DFT results

## La5Ag4Sn (P4/mmm)
r2SCAN results
cell volume (Z = 1): 283.7 Å³

## monoclinic WMoSSe3 (Cm, monoclinic)
PBE+D3(BJ) results
conventional cell volume: 461.8 Å³
number of formula units Z: 4

## RuCuAl (I4mm)
LDA results
conventional cell volume (Z = 2): 75.32 Å³

## cubic Sr3PbO4 (Pm-3m, cubic)
r2SCAN results
conventional cell volume: 138.2 Å³
number of formula units Z: 1
volume per atom: 17.27 Å³

## orthorhombic CuPSe (Pbcn, orthorhombic)
r2SCAN results
volume of the unit cell: 463.7 Å³
number of atoms in the cell: 24
volume per atom: 19.32 Å³

## trigonal LaZrPd2Sb2 (P-3m1, trigonal)
r2SCAN results
cell volume: 136.0 Å³
number of formula units Z: 1

## rhombohedral Ga3AlBSb5 (R3m, rhombohedral)
r2SCAN results
unit cell volume (hexagonal axes): 806.6 Å³
number of formula units Z: 3
volume per atom: 26.89 Å³

## hexagonal LuAuGe (P6_3mc, hexagonal)
PBEsol results
volume of the unit cell (6 atoms): 116.7 Å³

## tetragonal K2H2S (I4/mmm, tetragonal)
r2SCAN results
unit cell volume: 204.7 Å³
number of formula units Z: 2
volume per atom: 20.47 Å³

## orthorhombic YMgCu4 (Cmmm, orthorhombic)
r2SCAN results
volume of the unit cell: 190.6 Å³
number of formula units Z: 2

## monoclinic Pb5HgSe6 (C2/m, monoclinic)
PET-MAD-S 1.6 (machine-learned potential) results
cell volume: 688.5 Å³
number of atoms in the cell: 24

## tetragonal PtCoNi2Al4 (P4mm, tetragonal)
PBE results
unit cell volume (Z = 1): 101.2 Å³
volume per atom: 12.65 Å³